Computed values

With r²SCAN, we obtain for K4AmNb5O15 [C2/m] a magnitude of m_s(Am) with SOC of 6.01 Bohr magnetons and a net spin magnetic moment including spin–orbit interaction of 6.38 μB per formula unit.
Calculations on ZnPtPuO6 [P-31c] with r²SCAN yield a magnitude of m_s(Pu) with SOC of 1.97 Bohr magnetons.
With r²SCAN, we obtain for PuO(CO3) [P63/mmc] a magnitude of m_s(Pu) with SOC of 3.29 Bohr magnetons.
With r2SCAN+rVV10, we obtain for Li3Ce3PuSe8 [R-3m] a magnitude of m_s(Ce) with SOC of 0.86 Bohr magnetons, a magnitude of m_s(Pu) with SOC of 4.26 Bohr magnetons and a net spin magnetic moment including spin–orbit interaction of 6.83 μB per formula unit.
Calculations on Bi2MnPd3O8 [P-1] with r2SCAN+U yield a magnitude of m_s(Mn) with SOC of 3.13 Bohr magnetons and a net spin magnetic moment including spin–orbit interaction of 3.39 μB per formula unit.
With r2SCAN+U, we obtain for MnSbPoO6 [Cc] a magnitude of m_s(Mn) with SOC of 3.33 Bohr magnetons and a net spin magnetic moment including spin–orbit interaction of 3.99 μB per formula unit.
With r²SCAN, we obtain for CoRh2Te2 [Ibam] a magnitude of m_s(Co) with SOC of 1.10 Bohr magnetons.
With r²SCAN, we obtain for U3Hf2ZrN6 [C2/m] a magnitude of m_s(U) with SOC of 1.53 Bohr magnetons and a net spin magnetic moment including spin–orbit interaction of 6.11 μB per formula unit.
Calculations on FrK2PtO2 [Pnnm] with r²SCAN yield a magnitude of m_s(Pt) with SOC of 0.33 Bohr magnetons, a magnitude of m_s(O) with SOC of 0.18 Bohr magnetons and a net spin magnetic moment including spin–orbit interaction of 0.84 μB per formula unit.
Calculations on Ca2NiIr4Ge3 [P-4m2] with r²SCAN yield a magnitude of m_s(Ni) with SOC of 0.43 Bohr magnetons and a net spin magnetic moment including spin–orbit interaction of 0.50 μB per formula unit.
Calculations on CsPuCl4 [P21/c] with r2SCAN+rVV10 yield a magnitude of m_s(Pu) with SOC of 4.52 Bohr magnetons and a net spin magnetic moment including spin–orbit interaction of 4.86 μB per formula unit.
With r2SCAN+U, we obtain for Tl2NiCl3F [Immm] a magnitude of m_s(Ni) with SOC of 1.67 Bohr magnetons.
With r2SCAN+U, we obtain for LiIn2PuI6 [R3] a magnitude of m_s(Pu) with SOC of 4.76 Bohr magnetons and a net spin magnetic moment including spin–orbit interaction of 4.86 μB per formula unit.
With r²SCAN, we obtain for KNp(SO4)2 [P-1] a magnitude of m_s(Np) with SOC of 3.43 Bohr magnetons and a net spin magnetic moment including spin–orbit interaction of 3.89 μB per formula unit.
Calculations on BaCoCm2O5 [Immm] with r2SCAN+U yield a magnitude of m_s(Co) with SOC of 2.47 Bohr magnetons and a Cm-site μ_spin magnitude (incl. SO coupling) of 6.17 Bohr magnetons.
Calculations on CaEu2Ag3Pb3 [P-6m2] with r²SCAN yield a magnitude of m_s(Eu) with SOC of 6.82 Bohr magnetons.
Calculations on TaNb4S8 [P63/mmc] with r²SCAN yield a magnitude of m_s(Ta) with SOC of 0.54 Bohr magnetons and a net spin magnetic moment including spin–orbit interaction of 1.04 μB per formula unit.
Calculations on Ni8Ir2Zn [C2/m] with r²SCAN yield a magnitude of m_s(Ir) with SOC of 0.52 Bohr magnetons and a net spin magnetic moment including spin–orbit interaction of 5.98 μB per formula unit.
With r²SCAN, we obtain for Tl4PbPu3O12 [Im-3m] a magnitude of m_s(Pu) with SOC of 1.80 Bohr magnetons and a net spin magnetic moment including spin–orbit interaction of 5.64 μB per formula unit.
With r²SCAN, we obtain for V6AlSn [Pm-3] a magnitude of m_s(V) with SOC of 1.32 Bohr magnetons.
Calculations on Ti5NbSn2 [I4/mmm] with r²SCAN yield a magnitude of m_s(Nb) with SOC of 0.15 Bohr magnetons and a net spin magnetic moment including spin–orbit interaction of 2.33 μB per formula unit.
With r²SCAN, we obtain for Sr3IrO6 [P21/c] a magnitude of m_s(Ir) with SOC of 1.13 Bohr magnetons and a magnitude of m_s(O) with SOC of 0.15 Bohr magnetons.
With r²SCAN, we obtain for La2IrPd3As4 [P-4m2] a magnitude of m_s(Ir) with SOC of 0.14 Bohr magnetons and a net spin magnetic moment including spin–orbit interaction of 0.23 μB per formula unit.
With r²SCAN, we obtain for Na5PuS5 [C2/m] a magnitude of m_s(Pu) with SOC of 3.28 Bohr magnetons.
Calculations on VWCrMn [F-43m] with r²SCAN yield a magnitude of m_s(V) with SOC of 1.10 Bohr magnetons, a magnitude of m_s(W) with SOC of 0.38 Bohr magnetons, a magnitude of m_s(Cr) with SOC of 0.91 Bohr magnetons, a magnitude of m_s(Mn) with SOC of 1.16 Bohr magnetons and a net spin magnetic moment including spin–orbit interaction of 0.29 μB per formula unit.
Calculations on HgMnSbI6 [P312] with r2SCAN+U+rVV10 yield a magnitude of m_s(Hg) with SOC of 0.22 Bohr magnetons, a magnitude of m_s(Mn) with SOC of 4.58 Bohr magnetons and a net spin magnetic moment including spin–orbit interaction of 4.29 μB per formula unit.
Calculations on Na3Pb2USe6 [C2/m] with r2SCAN+rVV10 yield a magnitude of m_s(U) with SOC of 1.22 Bohr magnetons.
Calculations on TlMn(SeO4)2 [C2/m] with r²SCAN yield a magnitude of m_s(Mn) with SOC of 3.31 Bohr magnetons.
Calculations on RbPt4O8 [R-3m] with r²SCAN yield a magnitude of m_s(Pt) with SOC of 0.13 Bohr magnetons and a net spin magnetic moment including spin–orbit interaction of 0.99 μB per formula unit.
With r²SCAN, we obtain for ZnCrIrO6 [P42nm] a magnitude of m_s(Cr) with SOC of 1.66 Bohr magnetons and a magnitude of m_s(Ir) with SOC of 0.35 Bohr magnetons.
With r²SCAN, we obtain for UMn2Ge2 [I4/mmm] a magnitude of m_s(U) with SOC of 2.37 Bohr magnetons and a magnitude of m_s(Mn) with SOC of 3.53 Bohr magnetons.
With r2SCAN+U, we obtain for Bi2NpO6 [Pnnm] a magnitude of m_s(Np) with SOC of 0.81 Bohr magnetons and a net spin magnetic moment including spin–orbit interaction of 0.93 μB per formula unit.